DFT results

r2SCAN+rVV10 predicts that Sr2ZnSb2 (P-6m2) has a unit cell volume (Z = 1) of 160.3 Å³ and a volume per atom of 32.06 Å³. MS-B86bl gives BaSrZnGe (Amm2) a unit cell volume (Z = 2) of 267.5 Å³ and a volume per atom of 33.44 Å³. r2SCAN predicts that Ti₂V₄Al₃C₃ (C2/c) has a unit cell volume (Z = 4) of 594.7 Å³. r2SCAN+SOC predicts that Ir₂InGa (P4/mmm) has a unit cell volume (4 atoms) of 61.28 Å³. PET-MAD-S 1.6 (machine-learned potential) predicts that MgCdSe₂ (P4̄m2) has a volume of the conventional unit cell of 109.9 Å³ and a number of atoms in the cell of 4. SevenNet-0 (machine-learned potential) gives strontium iron arsenide (SrFe₂As₂) (I4/mmm) a cell volume of 184.1 Å³ and a number of atoms in the cell of 10. MACE-MPA-0 (machine-learned potential) gives GaAl₂N₂As (P2₁) a cell volume V (Z = 2) of 169.6 Å³. WC predicts that Ag₆ZnSi (Pmm2) has a conventional cell volume (Z = 1) of 130.1 Å³ and a volume per atom of 16.26 Å³. HISS gives C₂GeSi₅ (Pmm2) a volume of the conventional unit cell of 119.5 Å³ and a number of formula units Z of 1. PET-OMat-S (machine-learned potential) predicts that Co₂Pd₅Pt (I4/mmm) has a unit cell volume of 230.7 Å³, a number of atoms in the cell of 16 and a volume per atom of 14.42 Å³. PBE0 predicts that PdIn (Pm3̄m) has a unit cell volume of 34.92 Å³ and a number of atoms in the cell of 2. r2SCAN gives Sr₂K₂NiO₂Te₂ (I4/mmm) (remark: not the ground state) a unit cell volume (Z = 2) of 424.7 Å³.